Calculated properties

With r²SCAN, we obtain for Co3Ga2Mn3 (Pmmm) an elastic constant (C11) of 175 GPa, an elastic constant (C12) of 98.0 GPa, an elastic constant (C13) of 39.9 GPa, an elastic constant (C22) of 142 GPa, an elastic constant (C23) of 107 GPa and an elastic constant (C33) of 147 GPa. Calculations on CuF11Pd2 (Ibam) with r²SCAN+rVV10 (remark: elastically unstable) yield an elastic constant (C11) of 78.1 GPa, an elastic constant (C12) of 20.6 GPa, an elastic constant (C13) of 31.7 GPa, an elastic constant (C22) of 14.7 GPa, an elastic constant (C23) of 3.7 GPa and an elastic constant (C33) of 58.2 GPa. Calculations on ordered PtSb0.5As0.5 (P3m1) with r²SCAN yield an elastic constant (C11) of 164 GPa, an elastic constant (C12) of 109 GPa, an elastic constant (C13) of 87.6 GPa, an elastic constant (C33) of 140 GPa, an elastic constant (C44) of 25.7 GPa and an elastic constant (C14) of -13.7 GPa. Calculations on AlBa2BiS5 (Cmc2_1) with r²SCAN+rVV10 and r²SCAN yield an elastic constant (C11) of 96.6 GPa, an elastic constant (C12) of 30.3 GPa, an elastic constant (C13) of 37.0 GPa, an elastic constant (C22) of 66.6 GPa, an elastic constant (C23) of 36.1 GPa and an elastic constant (C33) of 62.3 GPa. Calculations on BaBiO6SbSr (R3) with r²SCAN yield an elastic constant (C11) of 209 GPa, an elastic constant (C12) of 112 GPa, an elastic constant (C13) of 83.8 GPa, an elastic constant (C33) of 192 GPa, an elastic constant (C44) of 29.4 GPa and an elastic constant (C14) of -13.1 GPa. With r²SCAN+U+rVV10 and HSE06, we obtain for H6NO6P2V (Cmc2_1) an elastic constant (C11) of 196 GPa, an elastic constant (C12) of 60.0 GPa, an elastic constant (C13) of 28.6 GPa, an elastic constant (C22) of 160 GPa, an elastic constant (C23) of 28.6 GPa and an elastic constant (C33) of 45.0 GPa. Calculations on NbO(PO4) (P4/n) with r²SCAN yield an elastic constant (C11) of 212 GPa, an elastic constant (C12) of -36.2 GPa, an elastic constant (C13) of 23.8 GPa, an elastic constant (C33) of 105 GPa, an elastic constant (C44) of 42.7 GPa and an elastic constant (C66) of 63.2 GPa. With r²SCAN+rVV10, we obtain for AgCuK4Sb2 (C2/m) an elastic constant (C11) of 39.4 GPa, an elastic constant (C12) of 10.0 GPa, an elastic constant (C13) of 21.7 GPa, an elastic constant (C22) of 43.0 GPa, an elastic constant (C23) of 6.5 GPa and an elastic constant (C33) of 32.7 GPa. With r²SCAN+rVV10 and r²SCAN, we obtain for HfP2S6 (R3) an elastic constant (C15) of 2.5 GPa. With r²SCAN+U, we obtain for MoO5Sb (P2_1/c) an elastic constant (C46) of 7.0 GPa. With r²SCAN, we obtain for La4Co2Sn5 (C2/m) an elastic constant (C46) of 4.6 GPa. Calculations on B4Ca2Ru5 (Fmmm) with r²SCAN yield an elastic constant (C44) of 75.4 GPa, an elastic constant (C55) of 73.6 GPa and an elastic constant (C66) of 32.1 GPa. With r²SCAN, we obtain for Ba4AgTa3O12 (Im-3m) an elastic constant (C11) of 252 GPa, an elastic constant (C12) of 90.8 GPa and an elastic constant (C44) of 57.3 GPa. With r²SCAN, we obtain for SrLaCuSi3 (Fmmm) an elastic constant (C44) of 54.7 GPa, an elastic constant (C55) of 68.5 GPa and an elastic constant (C66) of 54.7 GPa. With r²SCAN, we obtain for Sc6Co2Cu (Immm) an elastic constant (C11) of 111 GPa, an elastic constant (C12) of 58.4 GPa, an elastic constant (C13) of 49.1 GPa, an elastic constant (C22) of 111 GPa, an elastic constant (C23) of 61.2 GPa and an elastic constant (C33) of 114 GPa. Calculations on NaNd(SO4)2 (P-1) with r²SCAN yield an elastic constant (C44) of 18.9 GPa, an elastic constant (C55) of 27.3 GPa, an elastic constant (C66) of 30.7 GPa, an elastic constant (C14) of 4.9 GPa, an elastic constant (C15) of 5.1 GPa and an elastic constant (C16) of 6.6 GPa. With r²SCAN+rVV10, we obtain for C6H6CdN4O4 (P-1) an elastic constant (C24) of 2.4 GPa, an elastic constant (C25) of 1.4 GPa, an elastic constant (C26) of 0.7 GPa, an elastic constant (C34) of 4.3 GPa, an elastic constant (C35) of -5.9 GPa and an elastic constant (C36) of 0.8 GPa. Calculations on B4CDy2 (Immm) with r²SCAN yield an elastic constant (C11) of 357 GPa, an elastic constant (C12) of 35.1 GPa, an elastic constant (C13) of 104 GPa, an elastic constant (C22) of 458 GPa, an elastic constant (C23) of 57.8 GPa and an elastic constant (C33) of 318 GPa. Calculations on SbScTe (I4/mmm) with r²SCAN+rVV10 yield an elastic constant (C11) of 126 GPa, an elastic constant (C12) of 75.1 GPa, an elastic constant (C13) of 26.3 GPa, an elastic constant (C33) of 130 GPa, an elastic constant (C44) of 23.9 GPa and an elastic constant (C66) of 69.1 GPa. Calculations on LaIr2Ga5 (Immm) with r²SCAN yield an elastic constant (C44) of 39.3 GPa, an elastic constant (C55) of 28.2 GPa and an elastic constant (C66) of 55.7 GPa. Calculations on NaI·2H2O (P-1) with r²SCAN+rVV10 yield an elastic constant (C24) of 0.5 GPa, an elastic constant (C25) of 0.6 GPa, an elastic constant (C26) of -0.2 GPa, an elastic constant (C34) of 1.1 GPa, an elastic constant (C35) of -0.6 GPa and an elastic constant (C36) of 0.5 GPa. With r²SCAN, we obtain for GeO3Sr (C2/c) an elastic constant (C46) of -8.7 GPa. With r²SCAN+rVV10, we obtain for AgSbSrTe3 (P2_1/m) an elastic constant (C11) of 41.2 GPa, an elastic constant (C12) of 26.1 GPa, an elastic constant (C13) of 28.8 GPa, an elastic constant (C22) of 76.5 GPa, an elastic constant (C23) of 22.9 GPa and an elastic constant (C33) of 68.5 GPa. With r²SCAN+rVV10, we obtain for F4H6N2Si (P2_1/c) an elastic constant (C46) of -6.0 GPa.